O3SrZr (Cmcm) was studied in r2SCAN, where its field gradient Vzz (Zr) equals -0.94 ×10²¹ V/m², its field gradient's asymmetry (Zr) equals 0.12, its quadrupole coupling size (Zr) equals 4.00 MHz and its highest NQR line (Zr) equals 1.20 MHz.
C15H8BrNS2 (P-1) was studied in r²SCAN+rVV10, where its field gradient Vzz (N) equals -7.77 ×10²¹ V/m², its field gradient's asymmetry (N) equals 0.01, its quadrupole coupling size (N) equals 3.84 MHz, its highest NQR line (N) equals 2.89 MHz, its field gradient Vzz (Br) equals 73.1 ×10²¹ V/m² and its field gradient's asymmetry (Br) equals 0.08.
Within r2SCAN, HfIn9La2 (P4/mmm) is found to have a field gradient Vzz (La) of 3.04 ×10²¹ V/m², a field gradient's asymmetry (La) of 0.00, a quadrupole coupling size (La) of 15.1 MHz, a highest NQR line (La) of 3.24 MHz, a field gradient Vzz (Hf) of -10.9 ×10²¹ V/m² and a field gradient's asymmetry (Hf) of 0.00.
La2CoCu (Amm2) was studied in r2SCAN, where its field gradient Vzz (Co) equals 5.17 ×10²¹ V/m², its field gradient's asymmetry (Co) equals 0.09, its quadrupole coupling size (Co) equals 52.5 MHz, its highest NQR line (Co) equals 11.2 MHz, its field gradient Vzz (Cu) equals -5.76 ×10²¹ V/m² and its field gradient's asymmetry (Cu) equals 0.60.
CoInLa3S7 (P6_3) was studied in r2SCAN, where its field gradient Vzz (La) equals -10.3 ×10²¹ V/m², its field gradient's asymmetry (La) equals 0.82, its quadrupole coupling size (La) equals 51.2 MHz, its highest NQR line (La) equals 10.2 MHz, its field gradient Vzz (Co) equals 10.3 ×10²¹ V/m² and its field gradient's asymmetry (Co) equals 0.00.
Au4Mg2Pd3 (C2/m) was studied in r2SCAN, where its field gradient Vzz (Mg) equals -0.41 ×10²¹ V/m², its field gradient's asymmetry (Mg) equals 0.70, its quadrupole coupling size (Mg) equals 1.98 MHz and its highest NQR line (Mg) equals 0.551 MHz.
Within r2SCAN, Ru3Sc4Si (P4/mmm) is found to have a field gradient Vzz (Si) of -1.55 ×10²¹ V/m² and a field gradient's asymmetry (Si) of 0.00.
Ag3AmSe3 (R-3) was studied in r2SCAN, where its field gradient Vzz (Ag) equals -2.75 ×10²¹ V/m², its field gradient's asymmetry (Ag) equals 0.62, its field gradient Vzz (Se) equals 4.01 ×10²¹ V/m² and its field gradient's asymmetry (Se) equals 0.59.
Ca3Fe4Ge4 (I-43m) was studied in r2SCAN, where its field gradient Vzz (Ge) equals -11.1 ×10²¹ V/m², its field gradient's asymmetry (Ge) equals 0.00, its quadrupole coupling size (Ge) equals 52.4 MHz and its highest NQR line (Ge) equals 8.73 MHz.
Within r2SCAN, MgPtSi (Pnma) is found to have a field gradient Vzz (Mg) of -0.63 ×10²¹ V/m², a field gradient's asymmetry (Mg) of 0.17, a quadrupole coupling size (Mg) of 3.01 MHz, a highest NQR line (Mg) of 0.898 MHz, a field gradient Vzz (Si) of 3.13 ×10²¹ V/m² and a field gradient's asymmetry (Si) of 0.09.
InO6RhTe (P-31c) was studied in r2SCAN, where its field gradient Vzz (Te) equals 4.92 ×10²¹ V/m², its field gradient's asymmetry (Te) equals 0.00, its field gradient Vzz (O) equals -13.3 ×10²¹ V/m², its field gradient's asymmetry (O) equals 0.44, its quadrupole coupling size (O) equals 8.23 MHz and its highest NQR line (O) equals 2.38 MHz.
Y2AgAl (Pmma) was studied in r2SCAN, where its field gradient Vzz (Ag) equals 1.43 ×10²¹ V/m², its field gradient's asymmetry (Ag) equals 0.67, its field gradient Vzz (Al) equals 0.46 ×10²¹ V/m², its field gradient's asymmetry (Al) equals 0.24, its quadrupole coupling size (Al) equals 1.65 MHz and its highest NQR line (Al) equals 0.489 MHz.
CaK2O4Zn2 (C2/m) was studied in r2SCAN, where its field gradient Vzz (K) equals -0.72 ×10²¹ V/m², its field gradient's asymmetry (K) equals 0.16, its quadrupole coupling size (K) equals 1.05 MHz, its highest NQR line (K) equals 0.529 MHz, its field gradient Vzz (Ca) equals 6.60 ×10²¹ V/m² and its field gradient's asymmetry (Ca) equals 0.31.
Within r²SCAN+rVV10, Ra2NH (P-3m1) is found to have a field gradient Vzz (H) of 0.02 ×10²¹ V/m², a field gradient's asymmetry (H) of 0.00, a quadrupole coupling size (H) of 0.0014 MHz and a highest NQR line (H) of 0.001 MHz.
La14YMg (Amm2) was studied in r2SCAN, where its field gradient Vzz (Y) equals -4.77 ×10²¹ V/m², its field gradient Vzz (Mg) equals 0.20 ×10²¹ V/m², its quadrupole coupling size (Mg) equals 0.986 MHz and its highest NQR line (Mg) equals 0.296 MHz.
Within r2SCAN, CuMo2Pd9 (P4/mmm) is found to have a field gradient Vzz (Mo) of -1.63 ×10²¹ V/m², a field gradient's asymmetry (Mo) of 0.00, a quadrupole coupling size (Mo) of 0.866 MHz, a highest NQR line (Mo) of 0.260 MHz, a field gradient Vzz (Cu) of 1.59 ×10²¹ V/m² and a field gradient's asymmetry (Cu) of 0.00.